[r²SCAN] SrPt2InGe (P4/nmm), (101) surface: work function = 2.99 eV
[PBEsol+D3(BJ)] MgGa2 (I4/mmm), (110) surface, 8.6 Å film: work function = 3.85 eV